Nb4NiAs [No. 124] by DFT (r2SCAN) -> abs(C_Q) for Ni 20.1 MHz, highest zero-field quadrupole resonance frequency of the Ni nuclei 10.0 MHz, As-site V_zz 17.7 ×10²¹ V/m², (V_xx − V_yy)/V_zz at the As site 0.00, abs(C_Q) for As 133 MHz, highest zero-field quadrupole resonance frequency of the As nuclei 66.6 MHz
HfAuZn [No. 194] by DFT (r2SCAN) -> abs(C_Q) for Zn 22.8 MHz, highest zero-field quadrupole resonance frequency of the Zn nuclei 6.84 MHz
SrPd4CuSb2 [R-3m] by DFT (r2SCAN) -> abs(C_Q) for Cu 7.63 MHz, highest zero-field quadrupole resonance frequency of the Cu nuclei 3.82 MHz
Sr3Pd4In4 [No. 217] by DFT (r2SCAN) -> abs(C_Q) for Pd 34.2 MHz, highest zero-field quadrupole resonance frequency of the Pd nuclei 10.3 MHz, In-site V_zz -15.0 ×10²¹ V/m², (V_xx − V_yy)/V_zz at the In site 0.00, abs(C_Q) for In 280 MHz, highest zero-field quadrupole resonance frequency of the In nuclei 46.7 MHz
TiPd2Au2 [No. 12] by DFT (r2SCAN) -> abs(C_Q) for Pd 76.9 MHz, highest zero-field quadrupole resonance frequency of the Pd nuclei 21.2 MHz
LaNiRhSbP [No. 129] by DFT (r2SCAN) -> abs(C_Q) for Ni 2.47 MHz, highest zero-field quadrupole resonance frequency of the Ni nuclei 1.23 MHz, Rh-site V_zz -2.86 ×10²¹ V/m², (V_xx − V_yy)/V_zz at the Rh site 0.00, Sb-site V_zz 5.42 ×10²¹ V/m², (V_xx − V_yy)/V_zz at the Sb site 0.00
Nb2Cu3Zn [No. 194] by DFT (r2SCAN) -> abs(C_Q) for Cu 7.67 MHz, highest zero-field quadrupole resonance frequency of the Cu nuclei 4.23 MHz, Zn-site V_zz 1.11 ×10²¹ V/m², (V_xx − V_yy)/V_zz at the Zn site 0.00, abs(C_Q) for Zn 3.26 MHz, highest zero-field quadrupole resonance frequency of the Zn nuclei 0.979 MHz
BiInMoO6 [No. 163] by DFT (r2SCAN) -> abs(C_Q) for In 88.9 MHz, highest zero-field quadrupole resonance frequency of the In nuclei 14.8 MHz, Mo-site V_zz 2.71 ×10²¹ V/m², (V_xx − V_yy)/V_zz at the Mo site 0.00, abs(C_Q) for Mo 1.44 MHz, highest zero-field quadrupole resonance frequency of the Mo nuclei 0.432 MHz
CoMoPoO6 [P21212] by r2SCAN+U+rVV10 -> abs(C_Q) for Mo 6.00 MHz, highest zero-field quadrupole resonance frequency of the Mo nuclei 1.79 MHz, Po-site V_zz 75.4 ×10²¹ V/m², (V_xx − V_yy)/V_zz at the Po site 0.97
Bi2Cu2ScO4Te2 [No. 139] by r2SCAN+rVV10 -> abs(C_Q) for Cu 2.71 MHz, highest zero-field quadrupole resonance frequency of the Cu nuclei 1.35 MHz, Sc-site V_zz 0.39 ×10²¹ V/m², (V_xx − V_yy)/V_zz at the Sc site 0.00, abs(C_Q) for Sc 2.07 MHz, highest zero-field quadrupole resonance frequency of the Sc nuclei 0.444 MHz
Ca2Ni2Sn [No. 15] by DFT (r2SCAN) -> abs(C_Q) for Ni 4.70 MHz, highest zero-field quadrupole resonance frequency of the Ni nuclei 2.38 MHz, Sn-site V_zz -4.96 ×10²¹ V/m², (V_xx − V_yy)/V_zz at the Sn site 0.17
CuC3N3H4Cl [No. 2] by r2SCAN+rVV10 -> abs(C_Q) for Cl 12.0 MHz, highest zero-field quadrupole resonance frequency of the Cl nuclei 6.14 MHz